compound	symmetry	theory	result
Ni6SbSe2	No. 107	r²SCAN	Ni 3d PDOS at EF (states/eV/Ni atom) 0.65; Sb 5s PDOS at EF (states/eV/Sb atom) 0.032; Sb 5p PDOS at EF (states/eV/Sb atom) 0.32; Se 4p PDOS at EF (states/eV/Se atom) 0.41
AuBa4I2Cl	No. 10	r2SCAN+rVV10	Ba 5d PDOS at EF (states/eV/Ba atom) 1.09; Au 5d PDOS at EF (states/eV/Au atom) 0.048; I 5p PDOS at EF (states/eV/I atom) 0.088; Cl 3p PDOS at EF (states/eV/Cl atom) 0.045
Al7Au12Ba2	No. 174	r²SCAN	Ba 5d PDOS at EF (states/eV/Ba atom) 0.40; Au 5d PDOS at EF (states/eV/Au atom) 0.075; Al 3p PDOS at EF (states/eV/Al atom) 0.39
NiCoTiGe	No. 119	r²SCAN	Ti 3d PDOS at EF (states/eV/Ti atom) 0.48; Co 3d PDOS at EF (states/eV/Co atom) 0.38; Ni 3d PDOS at EF (states/eV/Ni atom) 0.36; Ge 4s PDOS at EF (states/eV/Ge atom) 0.009; Ge 4p PDOS at EF (states/eV/Ge atom) 0.13
SrMg3Rh	P21/m	r²SCAN	Sr 4d PDOS at EF (states/eV/Sr atom) 0.64; Rh 4d PDOS at EF (states/eV/Rh atom) 0.49
Pt6Ge2Si	No. 189	r²SCAN	Pt 5d PDOS at EF (states/eV/Pt atom) 0.15; Ge 4s PDOS at EF (states/eV/Ge atom) 0.055; Ge 4p PDOS at EF (states/eV/Ge atom) 0.20; Si 3p PDOS at EF (states/eV/Si atom) 0.20
VMnRu2	P4/mmm	r²SCAN	V 3d PDOS at EF (states/eV/V atom) 0.70; Mn 3d PDOS at EF (states/eV/Mn atom) 0.24; Ru 4d PDOS at EF (states/eV/Ru atom) 0.40
CuPt3Mg2	No. 65	r²SCAN	Pt 5d PDOS at EF (states/eV/Pt atom) 0.24; Cu 3d PDOS at EF (states/eV/Cu atom) 0.13